First-principles data

At the r2SCAN meta-GGA level, YFe₂Co₂ (space group I4/mmm) shows a ⟨ε2^inter⟩ (800–2500 nm) of 32.
According to r2SCAN meta-GGA, TaRhGa (space group P6̄2m) has a ⟨ε2^inter⟩ (800–2500 nm) of 25.
According to r2SCAN meta-GGA, ZrNiSb (space group P-6m2) has a ⟨ε2^inter⟩ (800–2500 nm) of 18.
At the r2SCAN meta-GGA level, MgZr₂In₅ (space group Pbam) shows a ⟨ε2^inter⟩ (800–2500 nm) of 26.
According to r2SCAN meta-GGA, PtCu₆Au (space group P4/mmm) has a ⟨ε2^inter⟩ (800–2500 nm) of 44.
According to r2SCAN meta-GGA, ZrPS (space group P4/nmm) has a ⟨ε2^inter⟩ (800–2500 nm) of 11.
At the r2SCAN meta-GGA level, SrLaCuSi₃ (space group Fmmm) shows a ⟨ε2^inter⟩ (800–2500 nm) of 15.
At the r2SCAN meta-GGA level, TiTaSnC (space group P-6m2) shows a ⟨ε2^inter⟩ (800–2500 nm) of 34.
At the r2SCAN meta-GGA level, V₆Ga₂Al (space group P1̄) shows a ⟨ε2^inter⟩ (800–2500 nm) of 43.
At the r2SCAN meta-GGA level, SrPt₂Au₁₀ (space group Fmmm) shows a ⟨ε2^inter⟩ (800–2500 nm) of 33.
At the r2SCAN meta-GGA level, Ti3WNi2 (space group P4/mmm) shows a ⟨ε2^inter⟩ (800–2500 nm) of 40.
At the r2SCAN meta-GGA level, La₂MgIr₂ (space group Immm) shows a ⟨ε2^inter⟩ (800–2500 nm) of 25.
According to r2SCAN meta-GGA, Mg2Ta2FeCoIr2 (space group P-4m2) has a ⟨ε2^inter⟩ (800–2500 nm) of 27.
According to r2SCAN meta-GGA, BaIrSn (space group P2₁/c) has a ⟨ε2^inter⟩ (800–2500 nm) of 23.
According to r2SCAN meta-GGA, Ca2ScIr4Ge3 (space group P-4m2) has a ⟨ε2^inter⟩ (800–2500 nm) of 27.
According to r2SCAN meta-GGA, Sc₃Ag₂Al₇ (space group R3̄m) has a ⟨ε2^inter⟩ (800–2500 nm) of 29.
At the r2SCAN meta-GGA level, LaCoRh₂B (space group P4/mmm) shows a ⟨ε2^inter⟩ (800–2500 nm) of 16.
At the r2SCAN+rVV10 level, Co₃IrSe₈ (space group C2/m) shows a ⟨ε2^inter⟩ (800–2500 nm) of 25.
At the r2SCAN meta-GGA level, YAcCo₄B₄ (space group P4/mmm) shows a ⟨ε2^inter⟩ (800–2500 nm) of 32.
At the r2SCAN meta-GGA level, Sc₃AuSi₃ (space group C2/m) shows a ⟨ε2^inter⟩ (800–2500 nm) of 33.
According to r2SCAN meta-GGA, MoMnB₂ (space group Amm2) has a ⟨ε2^inter⟩ (800–2500 nm) of 45.
At the r2SCAN meta-GGA level, Ti₄Fe₃Co (space group Pmmm) shows a ⟨ε2^inter⟩ (800–2500 nm) of 23.
According to r2SCAN meta-GGA, SrRu₂Al₉ (space group P6/mmm) has a ⟨ε2^inter⟩ (800–2500 nm) of 22.
According to r2SCAN meta-GGA, Mn₂Ga₂Si (space group P3̄m1) has a ⟨ε2^inter⟩ (800–2500 nm) of 23.